At the DFT (LDA) level, TaCoSi (space group #216) shows a cell volume V (12 atoms) of 169.7 Å³.